First-principles data

Crystal & Space group & Functional & Result \\
\hline
ordered In$_{0.75}$Ga$_{0.25}$P & I$\bar{4}$2m & PBEsol & conventional cell volume (16 atoms) 383.3 Å³ \\
half-Heusler MgNiBi & F$\bar{4}$3m & PBEsol & conventional cell volume (Z = 4) 236.0 Å³ \\
WSeS & P6$_3$mc & HSE06+D3 & conventional cell volume (Z = 2) 106.6 Å³ \\
MgGa$_2$Ge$_2$ & I4/mmm & r2SCAN+SOC & conventional cell volume 202.5 Å³; number of formula units Z 2 \\
Ti$_3$Nb$_2$Fe$_7$ & P$\bar{3}$m1 & r²SCAN & conventional cell volume (12 atoms) 166.1 Å³ \\
RhCo$_3$Ag$_3$Au & P$\bar{4}$m2 & PBEsol & conventional cell volume (8 atoms) 112.3 Å³ \\
Au4Ge3P5 & P1 & r²SCAN & conventional cell volume 707.8 Å³; number of atoms in the cell 36; volume per atom 19.66 Å³ \\
In$_3$Al$_2$As$_4$P & P1 & PET-MAD-S 1.6 (machine-learned potential) & conventional cell volume 254.9 Å³; number of atoms in the cell 10; volume per atom 25.49 Å³ \\
Fe$_{11}$Ge$_5$ & P4/mmm & r²SCAN & conventional cell volume 201.3 Å³; number of formula units Z 1 \\
Ag2SbGaSe4 & C2 & r²SCAN & conventional cell volume 446.0 Å³; number of formula units Z 2 \\
Be$_4$Zn$_6$SeS$_3$Te$_6$ & Pm & PBE & conventional cell volume 468.9 Å³; number of atoms in the cell 20 \\
YbGePI & R3m & rev-vdW-DF2 & conventional cell volume (hexagonal axes) 319.3 Å³; number of formula units Z 3; volume per atom 26.61 Å³ \\
Ti$_4$O$_3$N & Pm$\bar{3}$m & r²SCAN & conventional cell volume (Z = 1) 77.44 Å³ \\
ordered Fe$_2$Ga$_{0.5}$Al$_{2.5}$ & Pmmm & r²SCAN & conventional cell volume 129.4 Å³; number of atoms in the cell 10 \\
PbHgF$_6$ & Amm2 & r²SCAN & conventional cell volume (16 atoms) 196.6 Å³ \\
InAl$_3$As$_4$ & R3m & GFN1-xTB (tight binding) & conventional cell volume (hexagonal axes) 545.6 Å³; number of formula units Z 3; volume per atom 22.73 Å³ \\